Formula; Symmetry; Functional; S_1 exciton binding energy (BSE) [eV]; First bright exciton energy above S_1 [meV]; Splitting between the lowest singlet and the first non-dark singlet [meV]; Total oscillator strength f_tot of the first bright exciton [per nm³]; Polarization-maximized oscillator strength of the lowest bright excitonic transition [per nm³]
BeI4Rb2; P21/m; the Bethe-Salpeter equation (on r²SCAN's bands); 0.695; 58; 0.000; 0.57; 1.7